Calculated properties

DFT-r2SCAN run on TaGe₂ (tantalum digermanide) (space group I4/mmm) finished: interband ε2 (0.5 eV) = 10, interband ε2 (0.75 eV) = 15, interband ε2 (1 eV) = 18, interband ε2 (1.25 eV) = 27, interband ε2 (1.5 eV) = 33, interband ε2 (2 eV) = 24
DFT-r2SCAN run on Y₃Mg₃IrPd₂ (space group P6̄2m), (0001) face, top layer Mg₃Pd₂, then Y₃Ir finished: work function = 3.49 eV
DFT-r2SCAN run on CaPdAl (space group Pbcm), (010) surface, ending in half a plane of Al over Ca finished: tensile surface stress averaged over directions = 0.6 N/m
DFT-r2SCAN run on YbAgGe (space group P6̄2m) finished: colour CIELAB (L*) = 72, colour CIELAB (C*) = 2
r²SCAN+rVV10 run on melt-quenched amorphous Se₀.₆Ga₀.₂₈Sb₀.₁₂ (remark: a learned potential made the glass) finished: density = 4.874 g/cm³, Young's modulus = 29.892 GPa, mean coordination = 3.027, mean bond length = 2.496 Å, formation energy = -0.479 eV/atom
r²SCAN+rVV10 shifted to the HSE06 gap run on KNbO(SeO3)2 (space group Cmc21) finished: onset of direct absorption at 1 per μm = 4.46 eV, calculated onset above band gap = 0.04 eV, onset of direct absorption at 10 per μm = 4.88 eV, direct absorption at 589 nm = 0.00 per μm, efficiency of an ideal solar cell 0.5 μm thick by direct absorption = 0.0 %
r²SCAN + SOC run on KLiCuBr₃ (space group C2/m) finished: valence spin splitting = 0.00 meV, valence spin splitting coefficient α = 0.00 eV Å, conduction spin splitting = 0.00 meV, conduction spin splitting coefficient α = 0.00 eV Å
r²SCAN+rVV10 run on TlHCl2 (space group I4/mcm) finished: field gradient Vzz (Tl) = 1.13 ×10²¹ V/m², field gradient's asymmetry (Tl) = 0.00, field gradient Vzz (H) = 0.57 ×10²¹ V/m², field gradient's asymmetry (H) = 0.03, quadrupole coupling size (H) = 0.040 MHz, highest NQR line (H) = 0.030 MHz